When La2IrAs (Fm-3m, #225) is calculated with r²SCAN with spin-orbit coupling, the r²SCAN bandgap Eg with SOC is 0.00 eV.

When Tl2Sn2Te3 (C2/m) is calculated with r²SCAN with spin-orbit coupling, the r²SCAN bandgap Eg with SOC is 0.24 eV.

We ran r²SCAN with spin-orbit coupling on CaAgP (P63/mmc) and found that its r²SCAN bandgap Eg with SOC is 0.39 eV and its topological gap Δ_topo at the r2SCAN level is 0.00 eV.

When altaite (PbTe) is calculated with r²SCAN with spin-orbit coupling, the r²SCAN bandgap Eg with SOC is 0.10 eV and the topological gap Δ_topo at the r2SCAN level is 0.00 eV.